At the r2SCAN+rVV10 level, triclinic C17H15N2O3P in P-1, triclinic shows an energy above the hull (EAH) of 277 meV per atom, a cohesive energy of the solid of 5.10 eV/atom and a D_calc of 1.50 g/cm³.
At the r2SCAN+U level, monoclinic CeBr2Cl in P21/m, monoclinic shows an energy above the hull (EAH) of 0.0 meV per atom and a D_calc of 4.72 g/cm³.
At the r2SCAN+U level, triclinic nickel arsenate in P-1, triclinic shows an energy above the hull (EAH) of 59 meV per atom and a D_calc of 5.39 g/cm³. When Ni3(AsO4)2 (xanthiosite, P21/c) is measured, the density is 5.2 g/cm³.
According to r2SCAN meta-GGA, tetragonal PdCuAgF6 in P42nm, tetragonal has an energy above the hull (EAH) of 48 meV per atom, a cohesive energy of the solid of 3.31 eV/atom and a D_calc of 5.47 g/cm³.
According to r2SCAN+rVV10, monoclinic Ra6Te5S in C2/m, monoclinic has an energy above the hull (EAH) of 21 meV per atom, a cohesive energy of the solid of 4.16 eV/atom, a D_calc of 6.24 g/cm³ and a SOC-corrected formation energy of -2.018 eV/atom.
According to r2SCAN+U, monoclinic CrLi2F6 in P21/c, monoclinic has an energy above the hull (EAH) of 0.0 meV per atom and a D_calc of 3.25 g/cm³.
According to r2SCAN+rVV10, triclinic C15H13ClN2O3 in P-1, triclinic has an energy above the hull (EAH) of 195 meV per atom, a cohesive energy of the solid of 5.12 eV/atom and a D_calc of 1.54 g/cm³.
According to r2SCAN+rVV10, tetragonal AuKTe2 in P4/mbm, tetragonal has an energy above the hull (EAH) of 0.0 meV per atom, a cohesive energy of the solid of 3.02 eV/atom, a D_calc of 6.24 g/cm³ and a SOC-corrected formation energy of -0.579 eV/atom.
According to r2SCAN+U, Cs2NaMnO4 in P21/m has an energy above the hull (EAH) of 0.0 meV per atom and a D_calc of 4.44 g/cm³.
According to r2SCAN+rVV10, RbPb2NpCl8 in Pmmm has an energy above the hull (EAH) of 54 meV per atom, a cohesive energy of the solid of 3.79 eV/atom, a D_calc of 4.92 g/cm³ and a SOC-corrected formation energy of -1.842 eV/atom.
At the r2SCAN+U level, Cd2MnPaO6 in P-1 shows an energy above the hull (EAH) of 83 meV per atom, a D_calc of 7.57 g/cm³ and a SOC-corrected formation energy of -2.384 eV/atom.
At the r2SCAN+rVV10 level, monoclinic ThCe2Sr3As6 in C2/m, monoclinic shows an energy above the hull (EAH) of 1 meV per atom, a cohesive energy of the solid of 4.82 eV/atom, a D_calc of 5.91 g/cm³ and a SOC-corrected formation energy of -1.553 eV/atom.
According to r2SCAN meta-GGA, monoclinic TaMgF6 in C2/m, monoclinic has an energy above the hull (EAH) of 74 meV per atom, a cohesive energy of the solid of 5.34 eV/atom, a D_calc of 4.57 g/cm³ and a SOC-corrected formation energy of -3.475 eV/atom.
According to r2SCAN meta-GGA, monoclinic NpNaF5 in C2/c, monoclinic has an energy above the hull (EAH) of 97 meV per atom, a cohesive energy of the solid of 5.06 eV/atom, a D_calc of 4.65 g/cm³ and a SOC-corrected formation energy of -3.657 eV/atom.
At the r2SCAN+U+rVV10 level, monoclinic CrTl3Br6 in P21/c, monoclinic shows an energy above the hull (EAH) of 27 meV per atom, a D_calc of 6.05 g/cm³ and a SOC-corrected formation energy of -0.899 eV/atom.
At the r2SCAN meta-GGA level, CaY2Si3O10 in P-1 shows an energy above the hull (EAH) of 2 meV per atom, a cohesive energy of the solid of 6.73 eV/atom and a D_calc of 3.85 g/cm³.
At the r2SCAN meta-GGA level, Ba3Gd4O9 in R3 shows an energy above the hull (EAH) of 33 meV per atom, a cohesive energy of the solid of 6.34 eV/atom and a D_calc of 6.94 g/cm³.
According to r2SCAN+rVV10, hexagonal NpFrSe2 in P63/mmc, hexagonal has an energy above the hull (EAH) of 0.0 meV per atom, a D_calc of 7.39 g/cm³ and a SOC-corrected formation energy of -1.712 eV/atom.
At the r2SCAN+rVV10 level, trigonal AcBaCsBr6 in P-31c, trigonal shows an energy above the hull (EAH) of 126 meV per atom, a cohesive energy of the solid of 4.01 eV/atom, a D_calc of 3.91 g/cm³ and a SOC-corrected formation energy of -2.256 eV/atom.
At the r2SCAN+rVV10 level, Hg2PCl in Pmma shows an energy above the hull (EAH) of 38 meV per atom, a cohesive energy of the solid of 1.96 eV/atom, a D_calc of 7.30 g/cm³ and a SOC-corrected formation energy of -0.386 eV/atom.
At the r2SCAN+rVV10 level, monoclinic Pu2LaTl3Se6 in C2/m, monoclinic shows an energy above the hull (EAH) of 0.0 meV per atom, a cohesive energy of the solid of 4.39 eV/atom, a D_calc of 7.78 g/cm³ and a SOC-corrected formation energy of -1.427 eV/atom.
According to r2SCAN meta-GGA, monoclinic ReKRb4O6 in C2/m, monoclinic has an energy above the hull (EAH) of 3 meV per atom, a cohesive energy of the solid of 4.16 eV/atom, a D_calc of 4.98 g/cm³ and a SOC-corrected formation energy of -1.783 eV/atom.
At the r2SCAN+rVV10 level, trigonal ThLiRbCl6 in P-31c, trigonal shows an energy above the hull (EAH) of 57 meV per atom, a cohesive energy of the solid of 4.26 eV/atom, a D_calc of 3.13 g/cm³ and a SOC-corrected formation energy of -2.402 eV/atom.
According to r2SCAN+rVV10, Rb2BaThSe4 in P2/m has an energy above the hull (EAH) of 16 meV per atom, a cohesive energy of the solid of 4.58 eV/atom, a D_calc of 5.06 g/cm³ and a SOC-corrected formation energy of -1.953 eV/atom.
At the r2SCAN+rVV10 level, monoclinic tetrafluorobenzene in C2/c, monoclinic shows an energy above the hull (EAH) of 332 meV per atom, a cohesive energy of the solid of 5.19 eV/atom and a D_calc of 1.96 g/cm³.
At the r2SCAN+rVV10 level, monoclinic C15H10CsNO5 in P21, monoclinic shows an energy above the hull (EAH) of 180 meV per atom, a cohesive energy of the solid of 5.37 eV/atom and a D_calc of 2.09 g/cm³.
At the r2SCAN meta-GGA level, phenacite-type lithium tungstate shows an energy above the hull (EAH) of 0.0 meV per atom, a cohesive energy of the solid of 5.63 eV/atom, a D_calc of 4.60 g/cm³ and a SOC-corrected formation energy of -2.415 eV/atom. Experiment gives it a formation enthalpy of -1604 kJ/mol (trigonal).
According to r2SCAN meta-GGA, trigonal TaPbSbO6 in P-31c, trigonal has an energy above the hull (EAH) of 51 meV per atom, a cohesive energy of the solid of 5.48 eV/atom, a D_calc of 7.62 g/cm³ and a SOC-corrected formation energy of -2.063 eV/atom.
According to r2SCAN+rVV10, orthorhombic C4H10ClN in Pnma, orthorhombic has an energy above the hull (EAH) of 99 meV per atom, a cohesive energy of the solid of 4.06 eV/atom and a D_calc of 1.26 g/cm³.
According to r2SCAN meta-GGA, trigonal yttrium fluoride in P-3c1, trigonal has an energy above the hull (EAH) of 27 meV per atom, a cohesive energy of the solid of 6.15 eV/atom and a D_calc of 5.28 g/cm³. Experiment gives YF3 (Pnma) a cohesive energy of 6.14 eV per atom (heats of formation). Experiment gives YF3 (orthorhombic YF3 type, Pnma) a density of 5.069 g/cm³ (X-ray density, X-ray diffraction).
At the r2SCAN+rVV10 level, monoclinic Sn2NaSbCl8 in P2/m, monoclinic shows an energy above the hull (EAH) of 63 meV per atom, a cohesive energy of the solid of 3.05 eV/atom, a D_calc of 3.21 g/cm³ and a SOC-corrected formation energy of -1.265 eV/atom.
At the r2SCAN+rVV10 level, Gd(SH)2Cl in P21/m shows an energy above the hull (EAH) of 0.0 meV per atom, a cohesive energy of the solid of 4.09 eV/atom and a D_calc of 4.11 g/cm³.